First-principles data

DFT-PBEsol predicts that an In$_\text{Mo}$ center in beta-molybdenum diboride (R$\bar{3}$m) (12.5% In) has an electronic DOS in a window of about ±0.4 eV centered on the Fermi energy of 0.234 states/eV per atom.